compound & space group & system & method & remark & result & expt. \\
\hline
cubic BaF2 & #225 & - & G0W0 with spin-orbit coupling & - & calculated VBM–CBM gap 10.49 eV & band gap = 10.59 eV (fluorite, low temperature) \\
4H-SnS2 & #186 & nanosheet, 2 layers thick & SevenNet-0+D3(BJ) (machine-learned potential) & - & cleaving energy 0.29 J/m² & - \\
VCsO3 & #57 & - & G₀W₀@r²SCAN (with r²SCAN's spin-orbit coupling added) & - & minimum vertical band gap from one-shot GW with spin-orbit coupling 5.65 eV; calculated G₀W₀+SOC gap difference E_g(direct) − E_g(fundamental) 0.02 eV & - \\
Na3PSe2S2 & #18 & - & G0W0 with the Bethe-Salpeter equation (from r²SCAN) & - & calculated optical band gap (G0W0-BSE) 3.19 eV; lowest G₀W₀-BSE excitation energy at Q = 0 3.19 eV; calculated electron–hole binding energy counted in the optical gap E_opt 0.39 eV & - \\
BiBr3 & #162 & nanosheet, 1-layer slab & PBE+D3 & - & surface electron affinity χ 4.29 eV & - \\
AlBP2 & #160 & - & PBE0@PBE & - & calculated VBM–CBM gap 1.80 eV & - \\
NaK3O & #194 & - & r²SCAN+rVV10 & - & calculated density 1.20 g/cm^3; energy of cohesion 2.03 eV per atom & - \\
VCuZn2Ga2 & C2/m & - & r²SCAN & - & calculated density 7.49 g/cm^3; decomposition energy ΔE_d (compound minus competing phases) 172 meV atom⁻¹; energy of cohesion 2.89 eV per atom; D(E_F) 0.33 per eV per atom & - \\
K & #225 & - & RPBE & - & electronic density of states near the Fermi level (within about 0.2 eV) 0.756 states/eV per atom; mean Fermi velocity ⟨v_F⟩ 8.098 10⁵ m/s; ħω_p (directional average) 4.217 eV; ρ_0λ averaged over transport directions 21.84 10⁻¹⁶ Ω m² & K (Im-3m): plasma energy = 3.84 eV (300 K, extrapolated from infrared, Drude fit from infrared) \\
ZnLi2O2 & #164 & NM calculation & r²SCAN & - & calculated density 4.30 g/cm^3; energy of cohesion 3.87 eV per atom & - \\
Ag3Na2RbSb2 & #166 & - & r²SCAN+rVV10 & - & net spin moment 0.00 μ_B/atom & - \\
3C-SiC (thickness 7 µm, doping 1e16 cm⁻³) & - & - & VASP (mBJ) & an upper limit & base-10 logarithm of the tunnel current density at breakdown -20 A/cm² & - \\
OsRe2Si2 & #139 & - & PBEsol & - & net spin moment 0.00 μ_B/atom & - \\
PtCOI2 & C2/c & - & r²SCAN+D4 & - & net spin moment 0.00 μ_B/atom & - \\
Pt2Ge3 & Pnma & - & r²SCAN & - & atomic volume 17.6 Å³/atom & - \\
Cd(NH3)2Br2 & C2/m & - & r²SCAN+D4 & - & calculated density 3.44 g/cm^3; decomposition energy ΔE_d (compound minus competing phases) -72 meV atom⁻¹ & - \\